DFT results

Within DFT (r2SCAN), Tm3Al2 (P42/mnm) is found to have a convex hull distance ΔE_hull of 11 meV/atom, a DOS at EF of 0.61 per eV per atom, a γ_bare of 7.15 mJ/(mol K²), a mass per unit volume of 7.61 g/cm3 and a non-4f contribution to the total magnetic moment of 0.00 μB per formula unit.
NiGa2O4 (Imma) was studied in r2SCAN+U, where its vibrational entropy S_vib at T = 50 K equals 3.5 J/(mol K), its vibrational entropy S_vib at T = 100 K equals 21.0 J/(mol K), its vibrational entropy S_vib at T = 200 K equals 69.3 J/(mol K), its vibrational entropy S_vib at T = 298 K equals 115.5 J/(mol K), its vibrational entropy S_vib at T = 600 K equals 219.1 J/(mol K) and its vibrational entropy S_vib at T = 1000 K equals 303.8 J/(mol K). When NiGa2O4 (Fd-3m) is measured, the standard entropy is 130.2 J/(mol K) (298 K).
Within DFT (r2SCAN), SrLaON (No. 51) is found to have a Cv(50 K) of 21.2 J/(mol K), a Cv(100 K) of 49.2 J/(mol K), a Cv(200 K) of 78.0 J/(mol K), a Cv(298 K) of 88.4 J/(mol K), a Cv(600 K) of 96.8 J/(mol K) and a Cv(1000 K) of 98.8 J/(mol K).
a-Nb0.94Ta0.06O2.5 was studied in r2SCAN+rVV10 (remark: a learned potential made the glass; the cells have voids), where its vibrational entropy S_vib at 300 K equals 2.39 k_B per atom and its E_ZPE equals 71.4 meV/atom.
SnMo6Te6 (C2/m) was studied in r2SCAN+rVV10, where its convex hull distance ΔE_hull equals 12 meV/atom, its E_coh equals 4.42 eV atom⁻¹, its DOS at EF equals 0.13 per eV per atom, its γ_bare equals 4.0 mJ/(mol K²), its mass per unit volume equals 7.09 g/cm3 and its energy of formation including the spin-orbit interaction equals -0.218 eV atom⁻¹.
Within DFT (r2SCAN), CsCl-type MnHg is found to have a convex hull distance ΔE_hull of 41 meV/atom, an E_coh of 1.80 eV atom⁻¹, a DOS at EF of 0.46 per eV per atom, a γ_bare of 2.16 mJ/(mol K²), a mass per unit volume of 11.62 g/cm3 and an energy of formation including the spin-orbit interaction of -0.019 eV atom⁻¹. In the lab, it shows a formation enthalpy of -1 kcal/mol.
PtCo3Pd (No. 44) was studied in PBEsol+DMFT, where its Sommerfeld parameter γ equals 112.80 mJ/(mol K²).
Within r2SCAN+rVV10, Ba2YbInSe5 (No. 36) is found to have a convex hull distance ΔE_hull of 0.0 meV/atom, an E_coh of 4.38 eV atom⁻¹, a DOS at EF of 0.17 per eV per atom, a γ_bare of 3.60 mJ/(mol K²), a mass per unit volume of 6.00 g/cm3 and an energy of formation including the spin-orbit interaction of -1.844 eV atom⁻¹.